formula	symmetry	theory	result
SrEu2SbBr3	P4/mmm	r2SCAN+rVV10	saturation magnetization 0.65 T
La1 Ni10 Zr1	Pmmm	DFT-r2SCAN	saturation magnetization 0.24 T; spin polarization at E_F -49 %
Sr6Sb2PS	P21/c	r2SCAN+rVV10	saturation magnetization 0.033 T; spin polarization at E_F 97 %
Li1 Mo1 O2	C2/m	r2SCAN+U	saturation magnetization 0.00 T; energetic preference for ferromagnetism over the lowest-lying alternative ordering -229 meV per magnetic atom
Y4NiRu3	I4/mmm	DFT-r2SCAN	saturation magnetization 0.025 T; spin polarization at E_F 3 %
Ge1 Sb2 Ti8	C2/m	DFT-r2SCAN	saturation magnetization 0.059 T; spin polarization at E_F -8 %
Co5 Nb1 Ti4	P4/mmm	DFT-r2SCAN	saturation magnetization 0.47 T; spin polarization at E_F 63 %
Am1 Cl1 Mn1 O6 Se2	P-1	r2SCAN+U	saturation magnetization 0.72 T
Nb6VIn	Pm-3	DFT-r2SCAN	saturation magnetization 0.091 T; spin polarization at E_F -38 %
Ba5 Ca2 Nb3 O15	I4/m	DFT-r2SCAN	saturation magnetization 0.031 T; spin polarization at E_F -94 %
C14H8N6Ni2	C2/c	r2SCAN+rVV10	saturation magnetization 0.074 T
Ba2 S8 U3	C2/m	r2SCAN+rVV10	saturation magnetization 0.18 T; spin polarization at E_F 100 %
Mn3 Pt12 Ta1	P4/mmm	DFT-r2SCAN	saturation magnetization 0.68 T; spin polarization at E_F 16 %
Ce2 S6 Ta1	P21/c	DFT-r2SCAN	saturation magnetization 0.058 T; spin polarization at E_F 100 %
Mg1 Mn1 O6 Ta1	P42nm	r2SCAN+U	saturation magnetization 0.24 T; spin polarization at E_F 100 %
Li2PaUO6	R-3	DFT-r2SCAN	saturation magnetization 0.090 T
Ag2 Ni1 Pt5	I4/mmm	DFT-r2SCAN	saturation magnetization 0.19 T; spin polarization at E_F -6 %
Bi1 Mg1 O6 Sr2	P21/c	DFT-r2SCAN	saturation magnetization 0.086 T; spin polarization at E_F -100 %
Al16 Fe7 Zr6	Fm-3m	DFT-r2SCAN	saturation magnetization 0.083 T; spin polarization at E_F 9 %
BaNiRhZn	R3m	DFT-r2SCAN	saturation magnetization 0.047 T; spin polarization at E_F -10 %
Cu1 Ga1 In1 O4	R3m	DFT-r2SCAN	saturation magnetization 0.15 T; spin polarization at E_F -92 %
Ta2Cr3Fe	R-3m	DFT-r2SCAN	saturation magnetization 0.48 T; spin polarization at E_F 22 %
Ca1 In2 Y2	P4/mbm	DFT-r2SCAN	saturation magnetization 0.083 T; spin polarization at E_F 1 %
C18H20CuN6O10	P-1	r2SCAN+rVV10	saturation magnetization 0.022 T
Ca2NiZn2P3	P63/mmc	DFT-r2SCAN	saturation magnetization 0.025 T; spin polarization at E_F -55 %
Eu2 O11 Te4	C2/c	DFT-r2SCAN	saturation magnetization 0.55 T